compound  symmetry  functional  formation energy [eV/atom]
triclinic O$_{24}$Pb$_{7}$ZnZr$_{8}$  P1  B3LYP  -2.7